When RbAgMnSe2 [Cmme, orthorhombic] is calculated with r²SCAN+rVV10, the ⟨q_Bader⟩(Rb) is 0.82 e, the ⟨q_Bader⟩(Ag) is 0.17 e, the ⟨q_Bader⟩(Mn) is 1.03 e and the ⟨q_Bader⟩(Se) is -1.01 e.
When t-ZrO2 is calculated with r2SCAN meta-GGA, the Zr-projected mean phonon frequency is 211 1/cm and the O-projected mean phonon frequency is 445 1/cm.
When a film of trigonal Er2O2Se (0001) on tetragonal PbTiO3 (100) is calculated with r²SCAN+rVV10 with HSE06 band edges (remark: 4f levels left out), the valence band offset ΔEv (positive if lower in the substrate) is 1.45 eV and the conduction band offset ΔEc (positive if lower in the substrate) is 1.57 eV.
We ran r2SCAN meta-GGA on the (11-20) surface of Zr3C2 [R-3m] (6.6 Å film) and found that its work function φ is 3.02 eV.